DFT results

When Ag is calculated with PET-OMat-S (machine-learned potential), the unit cell volume is 71.45 Å³, the number of atoms in the cell is 4 and the volume per atom is 17.86 Å³.
We ran r²SCAN+rVV10 on BePtSe3 in P3m1 and found that its unit cell volume is 488.8 Å³ and its number of formula units Z is 5.